Computed values

With r2SCAN+rVV10, we obtain for C6H14O6 in P2_1 a formation enthalpy of -0.58 eV per atom. Calculations on ZnBeSeS in R3m with r2SCAN+rVV10 yield a formation enthalpy of -0.97 eV per atom.